First-principles data

| Formula | Space group | System | Functional | Result |
|---|---|---|---|---|
| BaPd2P2 | #139 | - | r2SCAN meta-GGA | electrical resistivity due to phonon scattering at 300 K in the direction of highest conductivity (r²SCAN plus any spin-orbit coupling correction) 48.00 μΩ-cm |
| NbZn2Ga | #131 | - | r2SCAN meta-GGA | electrical resistivity due to phonon scattering at 300 K in the direction of highest conductivity (r²SCAN plus any spin-orbit coupling correction) 7.03 μΩ-cm |
| Zr2MoN2 | #129 | spin-orbit: if heavy | r2SCAN meta-GGA | electrical resistivity due to phonon scattering at 300 K in the direction of highest conductivity (r²SCAN plus any spin-orbit coupling correction) 10.13 μΩ-cm; maximum-to-minimum directional resistivity ratio from r2SCAN with any spin-orbit coupling correction 10.90; phonon contribution to the resistivity at 77 K from Ziman's formula with the r2SCAN functional and any spin-orbit coupling (SOC) correction 1.20 μΩ-cm; r2SCAN phonon-limited temperature coefficient of resistivity α at 300 K with any correction for spin-orbit coupling 0.432 % per K; Drude relaxation time at 300 K (r2SCAN, with any spin-orbit correction) 11.9 fs; ωp (r2SCAN + SOC correction, if any) 5.32 eV |